Within r2SCAN+SOC, AuCs3IBr (space group Imm2) is found to have a volume of the unit cell (12 atoms) of 625.2 Å³.
Within MACE-MPA-0 (machine-learned potential), the Mo-W-Rh compound Mo2WRh5 (space group Amm2) is found to have a unit cell volume of 232.7 Å³, a number of atoms in the cell of 16 and a volume per atom of 14.54 Å³.
Zr4C3As (space group P63/mmc) was studied in DFT (PBEsol), where its unit cell volume equals 229.4 Å³ and its number of atoms in the cell equals 16.
Within r2SCAN+rVV10, PbS4 (lead sulfide) (space group P41212) is found to have a unit cell volume of 512.8 Å³ and a number of formula units Z of 4.
Mo4V5CrCo2 (space group C2/m) was studied in PET-OMat-S (machine-learned potential), where its cell volume equals 326.1 Å³ and its number of atoms in the cell equals 24.
the Mg-Ni-Pt-Pd compound Mg6NiPtPd4 (space group I4/mmm) was studied in DFT (PBEsol), where its unit cell volume equals 364.3 Å³ and its number of atoms in the cell equals 24.
Within r2SCAN+U, MnTiO4 (manganese titanium oxide) (space group Cmmm) is found to have a unit-cell volume (12 atoms) of 118.4 Å³.
AgGe2P3 (space group Imm2) was studied in r2SCAN+rVV10, where its unit-cell volume equals 248.4 Å³ and its number of atoms in the cell equals 12.
Within PET-OMat-S (machine-learned potential), the Rh-Cu-Al compound RhCu2Al4 (space group C2/m) is found to have a unit-cell volume (14 atoms) of 198.0 Å³ and a volume per atom of 14.14 Å³.
Within DFT (LDA), rock-salt SrS (space group Fm-3m) is found to have a unit-cell volume (8 atoms) of 205.7 Å³.
Within r2SCAN+rVV10, Zn3AlSb3 (space group P2/m) is found to have a unit-cell volume of 358.4 Å³, a number of formula units Z of 2 and a volume per atom of 25.60 Å³.
wurtzite aluminium nitride was studied in r2SCAN+D3(BJ), where its unit-cell volume equals 41.41 Å³ and its number of atoms in the cell equals 4.
Cd3ZnGe4N8 (space group P1) was studied in SevenNet-0 (machine-learned potential), where its volume of the conventional unit cell equals 210.0 Å³ and its number of formula units Z equals 1.
distrontium copper trioxide (Sr2CuO3) (space group Immm) was studied in DFT (r2SCAN), where its cell volume V (12 atoms) equals 174.6 Å³.
AgRuS3 (space group Pca21) was studied in r2SCAN+rVV10, where its conventional cell volume equals 339.0 Å³ and its number of atoms in the cell equals 20.
V3C2 (vanadium carbide) (space group P4/mbm) was studied in LAK, where its unit cell volume equals 94.84 Å³ and its number of atoms in the cell equals 10.
the Ta-V-Co compound Ta5VCo10 (space group Immm) was studied in DFT (r2SCAN) (remark: doubtful: it relaxed to a cell whose proportions differ from the given one's by over 8%), where its conventional cell volume (Z = 2) equals 415.5 Å³.
Within DFT (PBEsol), BaAlGeH (space group P3m1) is found to have a unit cell volume (Z = 1) of 82.57 Å³.
Within DFT (r2SCAN), Zn4SeTe3 (space group P3m1) is found to have a volume of the unit cell of 216.9 Å³ and a number of formula units Z of 1.
AuScSe2 (space group P3m1) was studied in DFT (r2SCAN), where its unit cell volume (4 atoms) equals 94.43 Å³.
Within DFT (r2SCAN), the Pd-Pt compound PdPt2 (space group C2/m) is found to have a unit cell volume (12 atoms) of 182.1 Å³.
Within r2SCAN+rVV10, cobaltous hydroxide (Co(OH)2) (space group C2/m) is found to have a volume of the unit cell (40 atoms) of 357.6 Å³.
Within SevenNet-0 (machine-learned potential), ordered CsPbBr1.5I1.5 (space group Cmmm) is found to have a unit cell volume (20 atoms) of 960.3 Å³.
Na2MgSnGe4 (sodium magnesium tin germanide) (space group I-42d) was studied in DFT (r2SCAN), where its conventional cell volume (32 atoms) equals 758.4 Å³.